Sm2O2CN2 [P-3m1, no. 164], nitrogen antisite on the oxygen site by HSE06 hybrid DFT (remark: 4f levels left out) → (+3/+2) defect level above the top of the valence band 0.60 eV, (+3/+2) defect level below the bottom of the conduction band 4.45 eV, (0/−1) defect level above the top of the valence band 1.47 eV, (0/−1) defect level below the bottom of the conduction band 3.58 eV
HfCu4Te4 [I-42m, no. 121] by r2SCAN+rVV10 → shortest Cu–Te bond length 2.57 Å, shortest Hf–Te bond length 2.72 Å